Computed values

NaHgTe (C2/m) | DFT (r2SCAN) | volume of the unit cell 403.1 Å³ | number of atoms in the cell 12